SevenNet-l3i5 (machine-learned potential) run on RbHgNO3Cl2 (P63/mmc) finished: bulk modulus = 15 GPa
DFT (r2SCAN) run on Mn4Rh2As3 (Amm2) finished: bulk modulus = 112 GPa
DFT (r2SCAN) run on WCoPt6 (C2/m) finished: bulk modulus = 267 GPa
r2SCAN+rVV10 run on Bi4Sb2S9 (C2/c) finished: bulk modulus = 25 GPa
DFT (r2SCAN) run on MnZr2Se4 (C2/m) finished: bulk modulus = 63 GPa
DFT (r2SCAN) run on La2RuCu (Amm2) finished: bulk modulus = 57 GPa
r2SCAN+U+rVV10 run on spinel zinc cobaltite finished: bulk modulus = 235 GPa
PET-MAD-S 1.6 (machine-learned potential) run on lithium hexafluorotantalate (P42/mcm) finished: bulk modulus = 36 GPa
DFT (r2SCAN) run on YPt5Ge (P4/mmm) finished: bulk modulus = 193 GPa
r2SCAN+U run on K4Cu3O2(BO3) (Pmmn) finished: bulk modulus = 33 GPa
r2SCAN+rVV10 run on In23C40F37 (P1) finished: bulk modulus = 64 GPa
r2SCAN+rVV10 run on Ca8CoBi3N3 (P4/mmm) finished: bulk modulus = 61 GPa
DFT (r2SCAN) run on Sr4Pd2Au (Cm) finished: bulk modulus = 33 GPa
DFT (r2SCAN) run on BaGa2Al2 (I4/mmm) finished: bulk modulus = 57 GPa
r2SCAN+rVV10 run on C14 Laves phase NbFe2 (P63/mmc) finished: bulk modulus = 179 GPa
DFT (r2SCAN) run on aluminum monoxycarbide (R-3m) finished: bulk modulus = 204 GPa